## Ti2Pd on InGaAs2 (001)
r2SCAN with HSE06 band edges results
remark: this method failed its lab check
electron Schottky barrier: -0.23 eV
hole Schottky barrier: 0.75 eV

## platinum ditelluride (0001) contact on tetragonal zirconia (101)
r2SCAN+rVV10 with HSE06 band edges results
remark: this method failed a lab check: a barrier's change between two metals on one substrate
electron Schottky barrier: 2.08 eV
hole Schottky barrier: 3.61 eV

## amorphous Hf0.7La0.3O1.59N0.18 on a gallium nitride substrate
r2SCAN with hybrid band edges results
remark: a learned potential made the glass; this method failed a lab check: barrier for electrons
conduction-band edge of Hf0.7La0.3O1.59N0.18 above that of GaN: 1.736 eV

## zirconium nitride on germanium (110)
r2SCAN with HSE06 band edges results
remark: this method failed a lab check: a barrier's change between two nitrides or other such compounds on Si or Ge
electron Schottky barrier: 0.693 eV
hole Schottky barrier: -0.0402 eV

## zirconium diboride on 4H-SiC (0001)
r2SCAN with HSE06 band edges results
remark: this method failed its lab check
electron Schottky barrier: 1.09 eV
hole Schottky barrier: 2.05 eV

## tantalum ditelluride (20-1) contact on lithium bromide (100)
r2SCAN+rVV10 with HSE06 band edges results
remark: this method failed a lab check: a barrier's change between two metals on one substrate
electron Schottky barrier: 3.85 eV
hole Schottky barrier: 2.28 eV

## rhodium (111) coating on gallium oxide (0001) (corundum structure)
r2SCAN+rVV10 with HSE06 band edges results
electron Schottky barrier: 1.87 eV

## LaMg (110) contact on boron phosphide (110)
r2SCAN+rVV10 with HSE06 band edges results
remark: this method failed a lab check: a barrier's change between two metals on one substrate
electron Schottky barrier: 1.31 eV
hole Schottky barrier: 0.64 eV

## yttrium dihydride (110) contact on LaSb5O12 (10-14)
r2SCAN+rVV10 with HSE06 band edges results
remark: this method failed a lab check: a barrier's change between two metals on one substrate
electron Schottky barrier: 1.39 eV
hole Schottky barrier: 3.32 eV

## zirconium disilicide (010) contact on BaZrN2 (001)
r2SCAN+rVV10 with HSE06 band edges results
remark: this method failed a lab check: a barrier's change between two metals on one substrate
electron Schottky barrier: 0.883 eV
hole Schottky barrier: 1.10 eV

## cobalt distannide (110) contact on rhombohedral indium monoselenide (0001)
r2SCAN+rVV10 with HSE06 band edges results
remark: this method failed a lab check: a barrier's change between two metals on one substrate
electron Schottky barrier: -0.01 eV
hole Schottky barrier: 1.13 eV

## Nb3Si (100) contact on AlGaN2 (100) [wurtzite (11-20)]
r2SCAN+rVV10 with HSE06 band edges results
remark: this method failed a lab check: a barrier's change between two metals on one substrate
electron Schottky barrier: 2.03 eV
hole Schottky barrier: 2.36 eV